Simulation summary

VSn3Se8 [P-3m1] by DFT-LDA (remark: another spin order may be lower) -> net moment per formula unit 1.19 μB
W₂S₇ [No. 156] by HSE06+D3 -> magnetic moment 0.00 μB/formula unit
Er₃CuSnS₇ [No. 173] by r²SCAN+rVV10 (remark: 4f moments left out) -> magnetic moment per formula unit 0.00 μB
BiAuHfTe₄ [No. 62] by r²SCAN+rVV10 -> total spin moment per formula unit 0.00 μB
V2Mn3Al3 [Immm] by r2SCAN meta-GGA -> total spin moment 0.00 μB per formula unit
PtHfIrO₆ [No. 29] by r2SCAN meta-GGA -> magnetic moment 0.00 μB per formula unit
thiospinel CuNi₂S₄ by r2SCAN meta-GGA -> magnetic moment 1.00 μB per formula unit
Ca4Al6CrO16 [I-4] by r2SCAN meta-GGA -> net moment 0.00 μB per formula unit
Ca2PCl [C2/c] by r²SCAN+rVV10 -> magnetic moment 0.00 μB per formula unit
Ba₃Rh₂MnO₉ [No. 194] by PBE+U -> magnetic moment 0.00 μB per formula unit
LiMgRhAu [F-43m] by r2SCAN meta-GGA -> magnetic moment per formula unit 0.00 μB
Ni₂Pd₄Cu₃In₃ [No. 139] by r2SCAN meta-GGA -> total spin moment per formula unit 0.00 μB
CsMnOSe [P4/nmm] by BEEF-vdW (remark: not the ground state) -> magnetic moment 4.00 μB per formula unit
ScFeO3 [P4mm] by rev-vdW-DF2 -> total magnetic moment 0.00 μB per formula unit
GdCuSn [No. 186] by DFT (PBEsol) (remark: other calculations of this phase find no net moment) -> magnetic moment per formula unit 7.10 μB
Sr2CoTaO6 [Fm-3m] by r²SCAN+U -> net magnetic moment 0.00 μB per formula unit
Co₃Sn₂AgIn₂ [No. 160] by DFT (PBEsol) (remark: another spin order may be lower) -> magnetic moment 1.03 μB per formula unit
TiAg₂Al [No. 123] by HSE06 hybrid DFT (remark: another spin order may be lower) -> magnetic moment 1.47 μB/formula unit
RbAcHf₂O₆ [No. 31] by r2SCAN meta-GGA -> magnetic moment 0.00 μB/formula unit
CaCr₂O₆ [No. 12] by HSE06 hybrid DFT (remark: other calculations of this phase find no net moment) -> total spin moment 2.00 μB/formula unit
LiAuO₂ [No. 12] by DFT (PBEsol) -> total spin moment 0.00 μB/formula unit
TiTaCr [P3m1] by r2SCAN meta-GGA (remark: the magnetic order is undecided) -> total magnetic moment 0.41 μB per formula unit
Rh₂TiSn [No. 139] by r2SCAN meta-GGA -> net magnetic moment 0.00 μB/formula unit
Sr2CrPaS6 [P21/c] by r2SCAN meta-GGA -> net moment 0.00 μB/formula unit